Calculations on iron metagermanate [Cmcm] with DFT (PBEsol) (remark: another spin order may be lower) yield a net moment per formula unit of 4.00 μB. With DFT (PBE), we obtain for O3 Sr1 Tc1 [Pnma] a magnetic moment of 0.00 μB per formula unit. With r2SCAN+rVV10, we obtain for In2 Pt1 Te5 [P-3] a total magnetic moment of 0.00 μB/formula unit. With r2SCAN meta-GGA, we obtain for Cs1 Ga4 Sb2 Si8 Zr14 [Immm] a magnetic moment per formula unit of 0.00 μB. With SOGGA, we obtain for Bi1 N1 Se2 U2 [P-4m2] (remark: another spin order may be lower) a magnetic moment of 4.79 μB/formula unit. Calculations on Ir1 Rh4 Sc1 [Cmmm] with r2SCAN meta-GGA yield a total magnetic moment of 0.00 μB per formula unit. Calculations on GdOF [R-3m] with r2SCAN meta-GGA yield a net magnetic moment of 0.00 μB per formula unit. Calculations on Nb1 Se4 [Pccm] with r2SCAN meta-GGA yield a net magnetic moment per f.u. of 0.00 μB. Calculations on Fe4 Mn1 Si3 [Amm2] with r2SCAN meta-GGA (remark: the magnetic order is undecided) yield a net moment per formula unit of 10.5 μB. Calculations on Ge1 O6 Th2 [I41/acd] with r2SCAN meta-GGA yield a magnetic moment per formula unit of 0.00 μB. With r2SCAN+rVV10, we obtain for F48 P16 Pb1 Pd3 [I-4m2] (remark: the magnetic order is undecided) a net moment of 2.00 μB/formula unit. Calculations on Heusler NbCo2Ga with SCAN yield a magnetic moment of 2.00 μB per formula unit. Calculations on Au4 Cu3 In1 [I4/mmm] with r2SCAN meta-GGA yield a total magnetic moment per formula unit of 0.00 μB. With vdW-DF-C09, we obtain for iron palladium [R-3m] a magnetic moment of 3.15 μB/formula unit. With r2SCAN meta-GGA, we obtain for vanadium phosphorus triselenide [C2/m] a magnetic moment of 0.00 μB/formula unit. With r2SCAN+rVV10, we obtain for Li2Sc2Sb2O [I4/mmm] a net moment of 0.00 μB/formula unit. Calculations on SnAsSe3 [R3m] with r2SCAN+rVV10 yield a net magnetic moment of 0.00 μB/formula unit. Calculations on C4 Ce3 Co1 [Immm] with r2SCAN meta-GGA yield a magnetic moment of 0.00 μB/formula unit. Calculations on Hf1 N5 Zr5 [C2/m] with r2SCAN meta-GGA yield a total magnetic moment of 0.00 μB per formula unit. Calculations on Ba2MnO3 [Immm] with r2SCAN meta-GGA (remark: another spin order may be lower) yield a magnetic moment of 3.39 μB/formula unit. Calculations on H2 I2 Si1 [Fmm2] with r2SCAN+rVV10 yield a total spin moment per formula unit of 0.00 μB. With r2SCAN meta-GGA, we obtain for F6 Hf3 Mn1 O4 [Fm-3m] a net moment per formula unit of 0.00 μB. With r2SCAN meta-GGA, we obtain for Ni2BeAl [Fm-3m] a net magnetic moment per f.u. of 0.00 μB. With r2SCAN meta-GGA, we obtain for Al3 Ga3 O8 [R3m] a net magnetic moment per f.u. of 0.00 μB.